Calculated properties

According to r2SCAN with HSE06 band edges, N incorporated on the O sublattice in BaDy2PdO5 (space group P4/mbm, no. 127) (8k position, fractional coordinates 0.36, 0.86, 0.26, growth optimized for forming this defect) has a defect formation energy with EF halfway between the VBM and CBM of 3.75 eV.
At the HSE level, Fe incorporated on the Si site in Si4N2O5 glass (avg. over sites) (remark: this method failed its lab check in oxides; a learned potential made the glass; HSE06 spreads holes too much in silica) shows a defect U_eff, charge state -1 of 3.37 eV.